DFT results

| compound | space group | system | functional | remark | formation energy [eV per atom] |
|---|---|---|---|---|---|
| monoclinic Al2Ga2SSe3Te2 | No. 6 | (2,2) superlattice | r2SCAN meta-GGA | - | -0.78 |
| cubic Fe7Ti | No. 229 | - | r2SCAN meta-GGA | - | -0.06 |
| monoclinic In2NO2PZn2 | No. 6 | - | HSE06 hybrid DFT | doubtful: it includes the strain energy of another functional's geometry | -0.67 |
| tetragonal Bi15Cl15O16Po2 | No. 99 | - | r2SCAN+rVV10 | - | -1.41 |
| CsNdCuTe3 | Cmc21 | - | optB86b-vdW | - | -0.95 |
| rhombohedral I6Pb2Sn | No. 166 | - | DFT-LDA | doubtful: it includes the strain energy of another functional's geometry | -1.03 |
| Ga0.633Au0.367Sb | No. 216 | random solid solution | r2SCAN+rVV10 | - | -0.02 |
| monoclinic AgK3 | No. 12 | - | r2SCAN meta-GGA | - | 0.03 |
| B19 MoRh | - | - | DFT-LDA | - | -0.23 |
| antifluorite K2Te | - | - | DFT (PBE) | - | -1.04 |
| Y3CuGa3Ge2 | P-62m | - | r2SCAN meta-GGA | - | -0.71 |
| orthorhombic Ni5Si3Sr | No. 63 | - | r2SCAN meta-GGA | - | -0.59 |